Ba2RhSn6 (P-3m1) by r²SCAN -> hull distance 56 meV per atom, cohesion energy 3.77 eV/atom, Fermi-level density of states 0.38 per eV per atom, Sommerfeld constant without mass enhancement 8.01 mJ/(mol K²), ρ 7.08 g cm⁻³, E_form (SOC) -0.543 eV/atom
MnFe2NiN (P4/mmm) by r²SCAN -> hull distance 134 meV per atom, cohesion energy 4.55 eV/atom, Fermi-level density of states 0.59 per eV per atom, Sommerfeld constant without mass enhancement 7.00 mJ/(mol K²), ρ 7.16 g cm⁻³
LaPdP (P6_3/mmc) by r²SCAN -> Cv (T = 50 K) 28.5 J/(mol K), Cv (T = 100 K) 51.9 J/(mol K), Cv (T = 200 K) 66.6 J/(mol K), Cv (T = 298 K) 70.8 J/(mol K), Cv (T = 600 K) 73.8 J/(mol K), Cv (T = 1000 K) 74.4 J/(mol K)
Ba3Cr2O8 (R-3m) by PBEsol+DMFT -> Sommerfeld constant 100.03 mJ/(mol K²)
TiNiRhPd (Pmmm) by r²SCAN -> hull distance 26 meV per atom, cohesion energy 5.30 eV/atom, Fermi-level density of states 0.48 per eV per atom, Sommerfeld constant without mass enhancement 4.52 mJ/(mol K²), ρ 9.76 g cm⁻³
Zr0.39Hf0.35Ti0.17La0.09O1.955 glass by r²SCAN+rVV10 (remark: a learned potential made the glass) -> vibrational entropy at 300 K 2.37 k_B per atom, zero-point energy 67.8 meV per atom
L12 TaIr3 (Pm-3m) by r²SCAN -> hull distance 0.0 meV per atom, cohesion energy 8.08 eV/atom, Fermi-level density of states 0.28 per eV per atom, Sommerfeld constant without mass enhancement 2.60 mJ/(mol K²), ρ 21.24 g cm⁻³, E_form (SOC) -0.747 eV/atom [lab value: density = 20.6 g/cm³ (approximate)]
Ba3Cu2Sn7 (Cmmm) by r²SCAN -> hull distance 89 meV per atom, cohesion energy 3.49 eV/atom, Fermi-level density of states 0.40 per eV per atom, Sommerfeld constant without mass enhancement 11.4 mJ/(mol K²), ρ 6.66 g cm⁻³, E_form (SOC) -0.436 eV/atom